formula & symmetry & case & theory & remark & result \\
\hline
LaNaOS & P4/nmm & - & BEEF-vdW & - & elastic stiffness coefficient c33 90.06 GPa; elastic stiffness coefficient c44 16.28 GPa; Poisson's ratio (Voigt–Reuss–Hill average) 0.298; polycrystalline longitudinal sound velocity 4.690 km s⁻¹; shear sound speed (polycrystalline) 2.518 km s⁻¹; Debye temperature (elastic) 306.4 K \\
La4Sb2AsS & #10 & Mössbauer signal from 121Sb nuclei & r2SCAN+rVV10 & - & average isomer shift relative to InSb 1.10 mm/s \\
Hf3TiS4Se4 & #8 & - & PET-OMAD-S+D3(BJ) (machine-learned potential) & - & Voigt–Reuss–Hill shear modulus 32.63 GPa; isotropic Young's modulus in the Voigt–Reuss–Hill (VRH) scheme 79.07 GPa; Poisson's ratio (Voigt–Reuss–Hill average) 0.211 \\
beta-YF3-type SmF3 & - & conduction electrons & r2SCAN with spin–orbit coupling & - & Seebeck coefficient at 300 K and a carrier concentration of 1e+18 cm⁻³ -705 μV K⁻¹; Seebeck coefficient at 300 K and a carrier concentration of 1e+19 cm⁻³ -507 μV K⁻¹; Seebeck coefficient at 300 K and a carrier concentration of 1e+20 cm⁻³ -310 μV K⁻¹; Seebeck coefficient at 300 K and a carrier concentration of 1e+21 cm⁻³ -125 μV K⁻¹ \\
CaNi2Sn intermetallic & #51 & - & r2SCAN & - & reflectivity for light of wavelength 450 nm 51 %; reflectivity for light of wavelength 550 nm 53 %; reflectivity for light of wavelength 633 nm 60 %; reflectivity for light of wavelength 650 nm 61 % \\
CrGeVO6 & #102 & T/K = 300 & r2SCAN+U & - & lattice thermal conductivity κL of an individual 100 nm crystallite along the a axis 7.3 W/mK; b-axis κph within one 100 nm crystallite 7.3 W/mK; lattice thermal conductivity along the c axis within a single 100 nm grain 6.7 W/mK \\
Ba3MgTa2O9 & P-3m1 & at 9 GPa & HSE06+BSE & doubtful: the reference from which the result counts may be unsound & ground-state direct-exciton binding energy 0.551 eV \\
Sr7Sn(BO3)6 & R-3 & at 300 K & r2SCAN & - & cubic force at classical thermal amplitudes (% of harmonic) 14; 4ph percentage of the scattering rate of heat-carrying modes 19; percentage contribution of tunneling to thermal conductivity 37 \\
AgSbTe & #12 & - & r2SCAN+rVV10 & - & principal component of the electric field gradient at the tellurium site 32.8 ×10²¹ V/m²; asymmetry parameter of the electric field gradient at Te 0.47 \\
SrReO4F & #12 & - & HSE06 & - & calculated min. direct gap 5.45 eV; calculated electronic band gap Eg with SOC included 5.37 eV; calculated spin-orbit-corrected direct band-gap energy 5.43 eV \\
calcium gallium sulfide CaGa2S4 & #66 & - & r2SCAN with spin–orbit coupling & - & valence-band spin splitting 0.00 meV; linear spin-splitting coefficient for holes 0.00 eV Å; conduction-band spin splitting 0.00 meV; coefficient α of the linear-in-k spin splitting in the conduction band 0.00 eV Å \\
HfTi2S6 & P-31m & -1.5% biaxial strain in the (0001) plane, other dimensions held & rVV10 & without LO-TO splitting & highest optical phonon frequency at Γ 341 1/cm \\
m-ZrO2 & - & complex formed by a Zr vacancy and a Hf dopant on a Zr site & PBE0 & Hf_Zr–v_Zr can rearrange into a lower defect; v_Zr can rearrange into a lower defect & complex binding energy for (Hf_Zr-V_Zr)^4- from Hf_Zr^0 + V_Zr^4- (isolated defects minus complex) 0.08 eV \\
barium platinum gold antimonide BaPtAuSb2 & #11 & - & r2SCAN+rVV10 & - & reflection dip wavelength λ_dip 580 nm; R_min at the reflectivity dip 41 % \\
MgPd4Zn & C2/m & - & r2SCAN & - & shear modulus 48.3 GPa; E 130 GPa; Poisson's ratio 0.35; ρ 9.69 g cm⁻³; hydrostatic bulk modulus 144 GPa; elastic anisotropy (universal index) 2.5 \\
AgMoO2(PO4) & #14 & native Ag interstitial & DD-RSH-CAM & further charges may be stable & (+/2+) defect level above the top of the valence band 0.47 eV; (+/2+) defect level below the bottom of the conduction band 4.36 eV; (0/+) defect level above the top of the valence band 3.45 eV; (0/+) defect level below the bottom of the conduction band 1.37 eV \\